First-principles data

[HSE06+SOC] InSbS in Cm, electrons: Seebeck coefficient α for a doping density of 1e+18/cm³ at 300 K = -332 uV/K, Seebeck coefficient α for a doping density of 1e+19/cm³ at 300 K = -164 uV/K, Seebeck coefficient α for a doping density of 1e+20/cm³ at 300 K = -65 uV/K
[rev-vdW-DF2] Hf4ZrSe8Te2 in P3m1, at 4 GPa: mean density of states in a window of roughly ±0.4 eV centred on E_F = 0.214 states/eV per atom
[HSE06 hybrid DFT] CsNaTc2O8 in R-3m: theoretical energy gap = 4.96 eV
[r2SCAN+U] FeGaTeO6 in P-31c, at 600 K: phonon frequency below which 50% of the heat is carried for a grain size of 100 nm = 96 cm⁻¹, phonon frequency below which 90% of the heat is carried for a grain size of 100 nm = 292 cm⁻¹
[r2SCAN+U] Ag2Cu3F8 in No. 2: silver 4d occupation number per atom = 9.9, barycentre of the filled part of the Ag 4d band referenced to the valence band edge E_v = -0.62 eV, copper 3d occupation number per atom = 9.1, barycentre of the filled part of the Cu 3d band referenced to the valence band edge E_v = -3.76 eV, fluorine 2p occupation number per atom = 5.7, barycentre of the filled part of the F 2p band referenced to the valence band edge E_v = -4.09 eV
[r2SCAN with HSE06 band edges] Ge2ON2 in Cmc21, interstitial O (remark: further charges may be stable): zero-phonon line (ZPL) for hole capture at q = -2 = 2.50 eV, relaxation energy for hole capture in charge state -2 = 0.83 eV, average phonon energy ⟨ħω⟩ for hole trapping at a defect of charge -2 = 41 meV, lower bound to the Huang-Rhys S factor for hole capture at a centre in charge state -2 = 20.2, classical hole capture barrier (q = -2) = 0.84 eV, luminescence band maximum for radiative capture of a hole by the defect with charge -2 = 1.67 eV
[r2SCAN+rVV10 and HSE06] AgBi2F12 in P-1: static ε_r = 6.1
[r2SCAN meta-GGA] Sr2Ca2SbAsO in I4mm (remark: signs depend on the cell's orientation): second harmonic generation (SHG) coefficient d31 = -3.28 pm/V, second harmonic generation (SHG) coefficient d33 = 2.09 pm/V
[r2SCAN+SOC] AlGaSrZn2 in No. 44: volume = 20.2 A^3/atom
[r2SCAN meta-GGA] AgLa2O6Pd in No. 2: magnetic Curie temperature = 37 K, mean-field critical temperature = 50 K, Weiss temperature = 50 K, bandwidth of the spin-wave dispersion = 42 meV, spin-wave stiffness constant D = 110 meV Å², micromagnetic exchange constant = 0.33 pJ/m
[r2SCAN with HSE06 band edges] half-Heusler NbRuSb in F-43m, As on Sb's site, in the growth that favours it most: formation energy for E_F in the middle of the band gap = 0.24 eV
[HSE06 hybrid DFT] Al3Co2Ti3 in No. 189 (remark: doubtful: it includes the strain energy of another functional's geometry): E_form = -0.38 eV per atom